Formula  Symmetry  Method  Remark  Result
B1 Hf4 N4 Ti1  I4/m, no. 87  DFT-PBEsol  -  unit cell volume 227.9 Å³; number of atoms in the cell 20
Au1 Cs1 Mg1 Se2  Cmme, no. 67  DFT-PBEsol  -  unit cell volume (20 atoms) 576.4 Å³
Gd1 O4 V2  I41/amd, no. 141  DFT-HSE06  -  unit cell volume 322.6 Å³; number of formula units Z 4
Bi2 O9 Pm4  Cm, no. 8  DFT-r2SCAN  -  unit cell volume (Z = 2) 514.2 Å³
Cu6 S3 Se1  R3, no. 146  MACE-MPA-0 (machine-learned potential)  -  unit cell volume (hexagonal axes) 483.1 Å³; number of formula units Z 3
Cd2 Mg1 Y2 Zn2  C2/m, no. 12  GAM  -  unit cell volume 327.1 Å³; number of formula units Z 2
Hf4Zn  I4/mmm  DFT-r2SCAN  -  unit cell volume (10 atoms) 207.6 Å³
Ti3V3Pt2  Pmm2  DFT-r2SCAN  -  unit cell volume (Z = 1) 117.8 Å³; volume per atom 14.73 Å³
Al1 As2 Ga3 P2  R3m, no. 160  r2SCAN+D4  -  unit cell volume (hexagonal axes) 510.8 Å³; number of formula units Z 3; volume per atom 21.28 Å³
Co2 Ir1 Si4 Ti1  Pm, no. 6  DFT-PBEsol  -  unit cell volume 98.55 Å³; number of formula units Z 1
alpha-Ga4GeO8  C2/m, no. 12  DFT-r2SCAN  -  unit cell volume 282.1 Å³; number of atoms in the cell 26
Na10Hg2S7  C2  DFT-r2SCAN  -  unit cell volume 930.2 Å³; number of formula units Z 2
Hg3Se2Br2  I213  r2SCAN+D4  -  unit cell volume 828.5 Å³; number of atoms in the cell 28
Hf2Ta3Sb4  Cm  PET-MAD-S 1.6 (machine-learned potential)  -  unit cell volume (18 atoms) 396.6 Å³
As4 O3 S3  C2, no. 5  MACE-MPA-0+D3(BJ) (machine-learned potential)  -  unit cell volume (20 atoms) 411.5 Å³; volume per atom 20.58 Å³
Ag2 B1 Ga1 Se4  I-4, no. 82  DFT-PBEsol  -  unit cell volume (Z = 2) 343.7 Å³; volume per atom 21.48 Å³
Y3Sb2Se  P-3m1  PET-OMAD-S (machine-learned potential)  -  unit cell volume 159.8 Å³; number of atoms in the cell 6
simple cubic As  -  DFT-r2SCAN  -  unit cell volume 19.82 Å³; number of atoms in the cell 1
Ag1 Al1 Au1 Y1  Imm2, no. 44  DFT-PBEsol  -  unit cell volume (Z = 2) 152.4 Å³
In  I4/mmm, no. 139  DFT-PBEsol  -  unit cell volume 51.08 Å³; number of atoms in the cell 2
Hf2SiN4  R3m  DFT-PBEsol  -  unit cell volume (hexagonal axes) 477.9 Å³; number of atoms in the cell 42; volume per atom 11.38 Å³
O8 Si3 Sn1  P3, no. 143  DFT-PBEsol  -  unit cell volume (12 atoms) 211.4 Å³
dyscrasite (Ag3Sb)  Pmm2, no. 25  SevenNet-l3i5 (machine-learned potential)  doubtful: it relaxed to a cell whose proportions differ from the given one's by over 8%  unit cell volume (Z = 1) 81.33 Å³; volume per atom 20.33 Å³
H1 I2 Rb1  I4/mcm, no. 140  sX-LDA  -  unit cell volume (Z = 4) 550.9 Å³; volume per atom 34.43 Å³